First-principles data

La₃Cu₂Sn₄ [C2/m], +2% biaxial strain in the (100) plane, other dimensions held by r²SCAN+SOC => density of states within about 0.2 eV of the Fermi level 0.431 states/eV per atom
molybdenum mononitride [Pnma], -2.4% uniaxial strain along [001], other dimensions held by PBEsol => density of states within about 0.2 eV of the Fermi level 0.412 states/eV per atom, energy relative to the unstrained cell 10.37 meV/atom, uniaxial stress, positive in tension -14.25 GPa
Ni₆InSb [P4/mmm] by LDA => density of states within about 0.2 eV of the Fermi level 0.704 states/eV per atom
Nb2ZrSe6 [C2/m] by rVV10 => density of states within about 0.2 eV of the Fermi level 0.596 states/eV per atom
titanium monosilicide [P4/mmm] by LDA => density of states within about 0.2 eV of the Fermi level 0.490 states/eV per atom, mean Fermi velocity 5.095 10⁵ m/s
Nb₃C₂ [P3̄m1] by HSE06 => density of states within about 0.2 eV of the Fermi level 0.369 states/eV per atom
CuLi₈ [I4/mmm] by LDA => density of states within about 0.2 eV of the Fermi level 0.473 states/eV per atom
Ni3Sn2 [R-3m], (10-11) surface, 17.6 Å film by PBEsol => density of states within about 0.2 eV of the Fermi level 0.674 states/eV per atom
YPdP [P63/mmc], +3% biaxial strain in the (0001) plane, other dimensions held by WC (remark: doubtful: the average over energy may be far from the value at the Fermi level itself, and can even change the other way) => density of states within about 0.2 eV of the Fermi level 0.360 states/eV per atom
MgCd₂SnSe₄ [Imm2] by r²SCAN => density of states within about 0.2 eV of the Fermi level 0.082 states/eV per atom
(100) Ni₂CuIn surface [I4̄m2], 9.3 Å film by PBEsol => density of states within about 0.2 eV of the Fermi level 0.756 states/eV per atom
ZnWF₆ [P312] by LDA (remark: doubtful: a missing or small moment may come from starting with too little spin, or none) => density of states within about 0.2 eV of the Fermi level 1.531 states/eV per atom
Pt₃CuNi₄ [Pmm2] by HSE06 => density of states within about 0.2 eV of the Fermi level 0.324 states/eV per atom, spin polarisation near the Fermi level -18.50 %, largest spin moment on one atom 1.334 μB
Ta5Ni8 [R-3m], (10-11) surface, 4.1 Å film by vdW-DF3-opt2 => density of states within about 0.2 eV of the Fermi level 1.240 states/eV per atom
InGa2 [I4/mmm], on the lattice of InSn2 by LDA => density of states within about 0.2 eV of the Fermi level 0.500 states/eV per atom, mean Fermi velocity 9.162 10⁵ m/s
ZrNbCGa [P3̄m1] by PBEsol => density of states within about 0.2 eV of the Fermi level 0.291 states/eV per atom, shear modulus (Hill average) 108.8 GPa, Young's modulus (Hill average) 266.5 GPa, elastic constant C11 312.1 GPa, elastic constant C12 87.26 GPa, elastic constant C13 98.24 GPa
GaIn₃As₄ [P3̄m1], +4.5% shear strain between [1-100] and [0001] by HSE06 (remark: doubtful) => density of states within about 0.2 eV of the Fermi level 0.324 states/eV per atom
Mn4GaAl [Cmmm] by HSEsol => density of states within about 0.2 eV of the Fermi level 0.590 states/eV per atom
Co₂Fe [C2/c], +1.2% uniaxial strain along [010] by vdW-DF2 => density of states within about 0.2 eV of the Fermi level 0.979 states/eV per atom, spin polarisation near the Fermi level -64.50 %, largest spin moment on one atom 2.567 μB
W2P3 [C2/m] by PBEsol => density of states within about 0.2 eV of the Fermi level 0.330 states/eV per atom
LuMnAl [Imma] by BEEF-vdW => density of states within about 0.2 eV of the Fermi level 0.926 states/eV per atom, largest spin moment on one atom 2.459 μB
In6Ga2N [Fm-3m], on the lattice of Sc6Ga2N by WC (remark: doubtful) => density of states within about 0.2 eV of the Fermi level 0.293 states/eV per atom
(010) Ag₃SF₂ surface [Immm], 4.9 Å film by r²SCAN => density of states within about 0.2 eV of the Fermi level 0.244 states/eV per atom
YTi2As3 [I4/mmm] by r²SCAN => density of states within about 0.2 eV of the Fermi level 0.751 states/eV per atom
Y2Ni2Ga [Immm] by r²SCAN-L => density of states within about 0.2 eV of the Fermi level 0.694 states/eV per atom
NbSnS4 [P2/m], on the lattice of NbPtS4 by LDA => density of states within about 0.2 eV of the Fermi level 0.455 states/eV per atom
LuPb₂ [I4/mmm] by r²SCAN+SOC => density of states within about 0.2 eV of the Fermi level 0.828 states/eV per atom, mean Fermi velocity 5.962 10⁵ m/s
AuHgGa₂ [Cmcm] by r²SCAN+SOC => density of states within about 0.2 eV of the Fermi level 0.333 states/eV per atom
(001) LaPd₄Sn₂ surface [P4₂/mnm], 10.6 Å film by r²SCAN => density of states within about 0.2 eV of the Fermi level 0.745 states/eV per atom
Ba₂CuAg [R3m] by HSE06 => density of states within about 0.2 eV of the Fermi level 0.593 states/eV per atom, mean Fermi velocity 4.367 10⁵ m/s
SbNO₂H₆ [Cmmm] by rev-vdW-DF2 => density of states within about 0.2 eV of the Fermi level 0.670 states/eV per atom
TaNiCuZn [F4̄3m] by HISS => density of states within about 0.2 eV of the Fermi level 0.238 states/eV per atom, mean Fermi velocity 5.571 10⁵ m/s